C10H6F6N2O2 (P-1) | GW (G0W0 from r2SCAN) | calculated band-gap energy: 5.60 eV
MgV2O6 (magnesium metavanadate) (C2/m) | MVS | calculated band-gap energy: 3.02 eV
CO2 (Cmce) | HSE06 hybrid DFT | calculated band-gap energy: 8.44 eV
Sn3BiSe6 (P2_1/m) | HSE06 hybrid DFT | calculated band-gap energy: 0.00 eV
Nb2Si2CGe3 (Cmm2), using the Pb2Si2CGe3 cell parameters | DFT (PBEsol) | calculated band-gap energy: 0.00 eV
ZnGaON (Pmc21) | HSE06 hybrid DFT | calculated band-gap energy: 1.78 eV
Ni3TaS4 (P-43m) | HSE06 hybrid DFT | calculated band-gap energy: 1.74 eV
CsVPS5 (P-1) | HSE06 hybrid DFT | calculated band-gap energy: 1.49 eV
PdBaSi3 (I4mm) | HISS+SOC | calculated band-gap energy: 0.00 eV
C8H26B2N4 (P-1) | rVV10 | calculated band-gap energy: 3.62 eV
CaZn2O3 (R3m) | r2SCAN meta-GGA | calculated band-gap energy: 1.94 eV
SnSe2 (C2/m) | r2SCAN+D3(BJ) | calculated band-gap energy: 0.90 eV; vs observed: SnSe2 (phase not stated): band gap = 1.0 eV (single crystal, indirect, forbidden transitions, optical absorption)